Simulation summary

crystal; space group; theory; result
TmMn6Si6; P6/mmm; r2SCAN; "volume of the conventional unit cell 172.5 Å³; number of atoms in the cell 13"
CrV2SbO8; C2/m; r²SCAN+U; "unit-cell volume 247.4 Å³; number of formula units Z 2"
Mo2W3C5; Amm2; r2SCAN; "cell volume 207.8 Å³; number of formula units Z 2"
Y3InS; Pm-3m; PBEsol; "volume of the unit cell 132.5 Å³; number of atoms in the cell 5"
SnSi7C8; R3m; PET-OMat-S+D3(BJ) (machine-learned potential); "unit cell volume (hexagonal axes) 524.3 Å³; number of formula units Z 3"
CaPbZn2O2S2; P3m1; rev-vdW-DF2; volume of the conventional unit cell (Z = 1) 147.2 Å³
IST; P-3m1; PET-OMat-S (machine-learned potential); unit cell volume (6 atoms) 182.6 Å³
BeSnSb2; I-42d; PBEsol; volume of the conventional unit cell (16 atoms) 440.8 Å³
LaB2O4Cl; P-1; PBEsol; unit-cell volume (Z = 2) 212.4 Å³
In7AlN4P4; P3m1; PBEsol; "unit cell volume 310.0 Å³; number of formula units Z 1"
NiAs-type zirconium monotelluride; -; PET-OMat-S (machine-learned potential); volume of the conventional unit cell (4 atoms) 96.21 Å³
PbGeSi2N4O2; P1; MACE-MPA-0 (machine-learned potential); "cell volume 144.7 Å³; number of atoms in the cell 10; volume per atom 14.47 Å³"
MoWS4; C2/m; MACE-MPA-0+D3(BJ) (machine-learned potential); "unit-cell volume 431.2 Å³; number of atoms in the cell 24"
Ga2GeO5; C2/c; r2SCAN; "volume of the conventional unit cell 311.0 Å³; number of formula units Z 4; volume per atom 9.720 Å³"
BiSb3S2Te4; Cm; PBE; "volume of the unit cell 644.8 Å³; number of atoms in the cell 20; volume per atom 32.24 Å³"
TlMoF6; C2/m; r²SCAN+U; "cell volume V 266.1 Å³; number of atoms in the cell 16"